## β-strontium imide, Vac_Sr
HSE06 hybrid DFT results
transition level above valence band (+2/+1): 0.77 eV
transition level below conduction band (+2/+1): 2.40 eV

## rutile titania, Ag_Ti
r²SCAN with HSE06 band edges results
transition level above valence band (-2/-3): 1.86 eV
transition level below conduction band (-2/-3): 1.53 eV

## MgAs2 (I4122, #98), S_As
r²SCAN with HSE06 band edges results
transition level above valence band (+1/0): 1.17 eV
transition level below conduction band (+1/0): 0.31 eV
transition level above valence band (0/-1): 1.27 eV
transition level below conduction band (0/-1): 0.22 eV

## BaYCuSe3 (Cmcm, #63), La_Ba
HSE06 hybrid DFT results
remark: further charges may be stable
transition level above valence band (+1/0): 1.74 eV
transition level below conduction band (+1/0): 0.04 eV